At the r²SCAN+U level, Ca2TiF6 in Immm shows a unit cell volume of 229.3 Å³ and a number of formula units Z of 2.

According to GGA-PBEsol, FeRuTi$_2$ in Fm$\bar{3}$m, No. 225 has a unit cell volume (16 atoms) of 213.3 Å³ and a volume per atom of 13.33 Å³.

According to EAM (force field), B2 NiAl in Pm-3m has a unit cell volume of 22.71 Å³ and a number of formula units Z of 1.

According to MACE-MPA-0 (machine-learned potential), Mg2Cd2SSe3 in P3m1 has a unit cell volume of 221.9 Å³ and a number of formula units Z of 1.